Computed values

formula & space group & theory & result \\
\hline
BAl₂N₂As & P3m1 & SevenNet-0 (machine-learned potential) & unit-cell volume (Z = 2) 143.6 Å³; volume per atom 11.97 Å³ \\
HgMg₂S₂Te & P3m1 & DFT (r2SCAN) & unit-cell volume 322.4 Å³; number of atoms in the cell 12 \\
PtPdSi & Pm & RPBE & unit-cell volume 134.3 Å³; number of formula units Z 3 \\
luzonite-type InGa₃As₄ & - & PBEsol0 & unit-cell volume 187.0 Å³; number of formula units Z 1; volume per atom 23.38 Å³ \\
MnTh₂N₃ & Immm & DFT (r2SCAN) & unit-cell volume (Z = 2) 173.2 Å³ \\
BeGa2SiN4 & I-4 & DFT (PBEsol) & unit-cell volume 155.8 Å³; number of formula units Z 2 \\
Hf₃ZrNb₂N₆ & P3̄m1 & WC & unit-cell volume 135.1 Å³; number of atoms in the cell 12 \\
Li₇Si₂B₂ & R3̄m & DFT (PBE) & unit-cell volume (hexagonal axes) 421.4 Å³; number of atoms in the cell 33 \\
Pd₃IrTe₄ & P3̄m1 & DFT (r2SCAN) & unit-cell volume (Z = 1) 171.9 Å³ \\
La₂CoNiC & P4/mmm & optB88-vdW & unit-cell volume 99.28 Å³; number of formula units Z 1; volume per atom 19.86 Å³ \\
Na2ZnPH & P21/m & hybrid DFT (HSE06) & unit-cell volume (10 atoms) 171.9 Å³ \\
PbMnPtO₆ & P3̄1c & DFT (r2SCAN) & unit-cell volume 206.1 Å³; number of atoms in the cell 18; volume per atom 11.45 Å³ \\